Calculated properties

| Formula | Symmetry | Case | Functional | Result |
|---|---|---|---|---|
| BaLaGa<sub>3</sub>O<sub>7</sub> | No. 35 | - | AMSET without the carriers' screening of phonons (r2SCAN's bands fitted to HSE06's, with spin-orbit coupling) | AMSET electron drift mobility at T = 900 K 7 cm²/(V s); peak n-type thermoelectric power factor S²σ at 900 K from AMSET 1.9 μW/(cm K²); n-type Seebeck coefficient S (10¹⁹ cm⁻³, 900 K, AMSET) -310 μV K⁻¹; maximum figure of merit zT under electron doping at 900 K using an assumed lattice thermal conductivity 0.15; electron drift mobility along the second-best axis at T = 900 K from AMSET 7 cm²/(V s); Fröhlich scattering rate for electrons in the pristine material at 900 K 598.1 per ps |
| MgZn<sub>2</sub>Se<sub>3</sub> | No. 36 | temperature: 900, bands: hse06, carriers: electrons, doping: 19 | AMSET without the carriers' screening of phonons (r2SCAN's bands fitted to HSE06's, with spin-orbit coupling) | AMSET electron drift mobility at T = 900 K 62 cm²/(V s); electron drift mobility along the second-best axis at T = 900 K from AMSET 63 cm²/(V s); POP share of the total electron scattering rate at 900 K (pure crystal) 95 %; Fröhlich scattering rate for electrons in the pristine material at 900 K 143.3 per ps; AMSET carrier mobility at an n-type doping level of 10¹⁹ cm⁻³ and T = 900 K 52 cm²/(V s); electrical conductivity σ calculated with AMSET for 10¹⁹ cm⁻³ electron doping at 900 K 84 S/cm |